First-principles data

EuAl3(BO3)4 (C2); DFT-r2SCAN; modulus of elasticity in shear: 65.2 GPa; Young's modulus: 176 GPa; Poisson's coefficient ν: 0.35; density ρ: 4.27 g/cm^3; bulk modulus: 187 GPa; elastic anisotropy (universal index): 3.4
La2Mg3Zn3 (R3m); DFT-r2SCAN; modulus of elasticity in shear: 31.1 GPa; Young's modulus: 77.4 GPa; Poisson's coefficient ν: 0.25; density ρ: 4.94 g/cm^3; bulk modulus: 50.6 GPa; elastic anisotropy (universal index): 0.14
HfWN3 (R-3); DFT-PBEsol; E_form: -0.94 eV/atom
cubic IrRuCuAl (F-43m); SCAN; volume: 12.7 A^3/atom
Li14MnCuO9 (P3), +3% biaxial strain in the (0001) plane; DFT-r2SCAN; ⟨σ∥⟩ (tension positive): 4.056 GPa
Sr3Fe2O6 (R-3c); r2SCAN+U; distance between the nearest iron and oxygen atoms: 2.03 Å; distance between the nearest strontium and oxygen atoms: 2.46 Å
cubic Mn6Ni16P7 (Fm-3m); DFT-r2SCAN; magnetization M: 0.00 Bohr magnetons per atom
zinc-blende MnS; PBE+U; spin moment at the Mn site: 4.33 μB; vs measured: ordered moment 5 μB (β, for Mn, 4.7 K)
monoclinic Pd4Te3SeCl8 (Cm); MACE-MPA-0+D3(BJ) (machine-learned potential) (remark: without LO-TO splitting); highest phonon wavenumber at q = 0 (without LO–TO splitting): 261 cm^-1
orthorhombic Cu2InF6 (Pnnm); r2SCAN+U; E_form: -2.10 eV/atom
Pt (100)/NbO (100) stack; r2SCAN+rVV10; W_sep: 5.56 J/m2; shortest interatomic distance across the interface: 2.48 Å; interfacial contact potential: 2.44 eV
Sr2RuCoSi2 (P-4m2); DFT-HSE06; density of states N(E) averaged over approximately EF ± 0.4 eV: 0.434 states/eV per atom
SrPtF6 (Fm-3m), +3% biaxial strain in the (001) plane; DSH; computed minimum direct band gap: 9.244 eV
monoclinic La3IrNSe (P2_1/m), 193Ir Mössbauer resonance; r2SCAN+rVV10; Ir isomer shift δ (vs. Ir metal): 3.66 mm/s
tetragonal Sr2CuGe2O7 (P-42_1m); DFT-r2SCAN; critical temperature for antiferromagnetic order: 1.9 K; mean-field ordering temperature: 4.5 K; Weiss temperature: -4.5 K; magnon bandwidth: 2.3 meV; largest spin-wave velocity: 1.5 km/s
vertical BiTeCl/Bi2Te2Se heterostructure of monolayers; r2SCAN+rVV10; areal binding energy: 10.6 meV/Å²; interlayer distance d: 3.45 Å; interfacial dipole step ΔV: 0.0224 eV